Calculated properties

r2SCAN+rVV10 gives SnHfS3 (space group Pnma) a unit cell volume (Z = 4) of 473.6 Å³.